Crystal	Symmetry	Functional	Shifted height of the branch point above the conduction-band bottom [eV]
AlGeSe	R-3m	derived from HSE06 and from an estimate of the branch point (r2SCAN+rVV10)	-1.545